Calculated properties

| Crystal | Symmetry | System | Functional | Remark | Result |
|---|---|---|---|---|---|
| beta-diniobium nitride | - | - | PBEsol+DMFT at 600 K with a fixed double counting | - | magnetic-ion contribution to the states at the poorer edge of the DMFT gap (0 if there is no gap or a wide band sets it) 0.00 % |
| Pd2Si(11-21)/Sr3V2O8(0001) stack | - | - | r²SCAN+rVV10 | - | d_min (film–substrate) 1.72 Å; interfacial dipole 3.53 eV |
| ordered Ba0.5Sr0.5SnS3 | Amm2 | - | LDA | - | volume per atom 22.8 Å^3/atom |
| Cu2HgSnSe3S | Cm | - | r²SCAN with spin–orbit coupling | The undoped crystal's own electrons and holes change the coefficient by 10 μV/K or more up to 10¹⁹ per cm³ at 300 K, up to 10²⁰ at 600 K and up to 10²⁰ at 900 K, and the second set's often at heavier doping and lower temperature too. Those values, of which some even have their sign reversed, hang on the gap, and on giving electrons and holes the same relaxation time. r2SCAN can close a real gap. HSE06 gives these bands a gap of 0.40 eV | ratio of electrical conductivity to relaxation time along the highest-conductivity axis at 300 K without doping 0.90 ×10¹⁸ per Ω m s; ratio of electrical conductivity to relaxation time along the highest-conductivity axis at 600 K without doping 2.5 ×10¹⁸ per Ω m s; ratio of electrical conductivity to relaxation time along the highest-conductivity axis at 900 K without doping 4.9 ×10¹⁸ per Ω m s; σ/τ (no doping, second principal direction, T = 300 K) 0.69 ×10¹⁸ per Ω m s; σ/τ (no doping, second principal direction, T = 600 K) 2.1 ×10¹⁸ per Ω m s; σ/τ (no doping, second principal direction, T = 900 K) 4.5 ×10¹⁸ per Ω m s |
| (10-10) Cu2ZnGaSi2P3S3 surface | P31 | - | r²SCAN | may be polar | surface formation energy 0.74 J/m² |
| ZrIn26 | I4/mmm | dilute Zr solute | PBEsol | - | impurity solution enthalpy 0.04 eV; dopant ΔH_sol at saturation 1.23 eV; dopant relaxation volume -15.9 Å³ |
| X1-holmium monosilicate | - | - | r²SCAN | - | conduction-band density-of-states effective mass 0.65 m₀; effective conduction band density of states (300 K) 1.3e+19 cm^-3; energy of the next conduction band above the lowest one 0.32 eV |
| Y3Zr3NbN8 | R-3m | - | r²SCAN | - | V_zz(Y) -4.89 ×10²¹ V/m²; asymmetry parameter of the electric field gradient at Y 0.53; V_zz(Zr) 2.10 ×10²¹ V/m²; asymmetry parameter of the electric field gradient at Zr 0.64; magnitude of C_Q(Zr) 8.95 MHz; position of the highest-frequency peak in the zirconium NQR spectrum 2.51 MHz |